DFT results

AuPd2Sn [P4/mmm, No. 123]
functional: DFT-PBEsol
conventional cell volume: 65.76 Å³
number of formula units Z: 1

ZnGeN2 [Pmc2_1, No. 26]
functional: DFT-PBEsol
volume of the unit cell: 90.82 Å³
number of atoms in the cell: 8

ordered Cd0.5Hg0.5O [P4/mmm, No. 123]
functional: DFT-HSE06
unit cell volume (4 atoms): 54.66 Å³

ordered TiSi0.5Ge0.5 [P-6m2, No. 187]
functional: DFT-PBEsol
volume of the unit cell (4 atoms): 67.64 Å³
volume per atom: 16.91 Å³

Sc3Ag3Te2Se4 [C2/m, No. 12]
functional: DFT-PBEsol
cell volume (24 atoms): 534.6 Å³

Cs2CdSe2 [Ibam, No. 72]
functional: DFT-r2SCAN
volume of the unit cell: 781.3 Å³
number of formula units Z: 4
volume per atom: 39.06 Å³

Ti4Ta7C7F2 [P3m1]
functional: r2SCAN+rVV10
unit cell volume (Z = 1): 241.8 Å³

Nb2W3Pt [Cmmm, No. 65]
functional: SevenNet-l3i5 (machine-learned potential)
cell volume V: 199.3 Å³
number of formula units Z: 2

Sr2SeTe [P4/mmm]
functional: N12
unit cell volume (4 atoms): 133.7 Å³

WGeSi [C2/m, No. 12]
functional: PET-OMAD-S (machine-learned potential)
unit cell volume (24 atoms): 339.4 Å³

K3B6O10Br [R3m]
functional: rVV10
volume of the unit cell (hexagonal axes): 792.6 Å³
number of atoms in the cell: 60

Au2GaAsSe4 [I-4, No. 82]
functional: PET-OMat-S+D3(BJ) (machine-learned potential)
volume of the conventional unit cell: 413.5 Å³
number of atoms in the cell: 16

AgCuO4 [Imma]
functional: DFT-PBE
cell volume V (Z = 4): 322.7 Å³
volume per atom: 13.45 Å³

VMoN [Imma, No. 74]
functional: DFT-HSE06
volume of the unit cell (12 atoms): 130.7 Å³

Ni6Cu2Sn4BiSb [P1, No. 1]
functional: PET-OMat-S (machine-learned potential)
cell volume V: 243.1 Å³
number of formula units Z: 1
volume per atom: 17.37 Å³

Mg3Ge2 [P4/mbm]
functional: DFT-PBEsol
volume of the conventional unit cell: 198.1 Å³
number of atoms in the cell: 10

SrCaIrRh3 [R3m]
functional: DFT-r2SCAN
unit cell volume (hexagonal axes): 330.9 Å³
number of atoms in the cell: 18

Mn2TaGa [Fm-3m, No. 225]
functional: DFT-r2SCAN
unit cell volume (16 atoms): 233.4 Å³

CeMg8Ni [P4/m, No. 83]
functional: DFT-r2SCAN
unit cell volume: 219.2 Å³
number of atoms in the cell: 10

CaCuBr6 [R-3, No. 148]
functional: DFT-PBEsol
unit-cell volume (hexagonal axes): 639.7 Å³
number of formula units Z: 3

K3LiCd2H8 [P-3m1]
functional: DFT-r2SCAN
cell volume V (14 atoms): 223.0 Å³

Sc2PtCu2 [I4/mmm, No. 139]
functional: HISS
volume of the conventional unit cell: 162.0 Å³
number of formula units Z: 2

Ca4PdSe6 [R-3c, No. 167]
functional: DFT-PBEsol
cell volume V (hexagonal axes): 1569 Å³
number of formula units Z: 6

ZrSe3 [P21/m]
functional: DFT-PBEsol
unit cell volume: 187.4 Å³
number of formula units Z: 2

MgAl2TiO6 [P-3m1, No. 164]
functional: DFT-r2SCAN
unit cell volume: 108.2 Å³
number of atoms in the cell: 10

RuCo4Al5 [Cmmm, No. 65]
functional: PET-OMat-S (machine-learned potential)
unit cell volume (Z = 2): 240.7 Å³
volume per atom: 12.04 Å³

FeTi2S4 [Fd-3m, No. 227]
functional: optB88-vdW
volume of the conventional unit cell (Z = 8): 1019 Å³
volume per atom: 18.19 Å³

BaLaTe2 [R-3m, No. 166]
functional: SevenNet-0 (machine-learned potential)
unit cell volume (hexagonal axes, 12 atoms): 471.6 Å³

Zr2W3N6 [P6_3/mcm, No. 193]
functional: r2SCAN+rVV10
volume of the unit cell (22 atoms): 246.4 Å³

KCaAt3 [P6_3/mmc, No. 194]
functional: r2SCAN+D3(BJ)-ATM
unit-cell volume: 478.4 Å³
number of atoms in the cell: 10

ZrS2 [Pca2_1, No. 29]
functional: PET-OMAD-S (machine-learned potential)
cell volume: 233.5 Å³
number of formula units Z: 4

BiBa2NbO6 [P4/mmm]
functional: DFT-PBE
volume of the unit cell: 161.9 Å³
number of atoms in the cell: 10